Computed values

We ran PET-MAD-S 1.6 (machine-learned potential) on Ta4P4TeSe3 [C2] and found that its transverse speed of sound in a polycrystal is 2.798 km/s and its elastic Debye temperature is 352.3 K.
When AlScIn2N4 [Cm] is calculated with PBEsol, the transverse speed of sound in a polycrystal is 4.191 km/s and the elastic Debye temperature is 619.1 K.
We ran PET-MAD-S 1.6 (machine-learned potential) on ZrNbAl3Ga [R3m] and found that its transverse speed of sound in a polycrystal is 4.109 km/s and its elastic Debye temperature is 533.1 K.
We ran PET-OMAD-S (machine-learned potential) on Ti2Cu3Ag [P-6m2] and found that its transverse speed of sound in a polycrystal is 2.469 km/s and its elastic Debye temperature is 344.7 K.
We ran PBEsol on Sn3SiS8 [P-4] and found that its transverse speed of sound in a polycrystal is 1.709 km/s and its elastic Debye temperature is 190.5 K.
When Sn3Pb3C4Ge2 [Cm] is calculated with PET-MAD-S 1.6 (machine-learned potential), the transverse speed of sound in a polycrystal is 2.332 km/s and the elastic Debye temperature is 280.2 K.
We ran PBEsol on In2GaAl3Sb6 [P31m] and found that its transverse speed of sound in a polycrystal is 2.268 km/s and its elastic Debye temperature is 240.2 K.
When Zr2CrMn2Fe [C2/m] is calculated with SevenNet-0 (machine-learned potential), the transverse speed of sound in a polycrystal is 1.784 km/s and the elastic Debye temperature is 246.9 K.
We ran PBEsol on SrAu2Ga [R-3m] and found that its transverse speed of sound in a polycrystal is 1.566 km/s and its elastic Debye temperature is 183.4 K.
We ran PET-OMAD-S (machine-learned potential) on Be8Se7O [P3m1] and found that its transverse speed of sound in a polycrystal is 3.678 km/s and its elastic Debye temperature is 487.3 K.
When Mg4SnS3Se2 [Imm2] is calculated with r2SCAN, the transverse speed of sound in a polycrystal is 3.261 km/s and the elastic Debye temperature is 394.9 K.
We ran PET-OMat-S (machine-learned potential) on Sc4Au4Sn3Ge [P-43m] and found that its transverse speed of sound in a polycrystal is 2.168 km/s and its elastic Debye temperature is 255.7 K.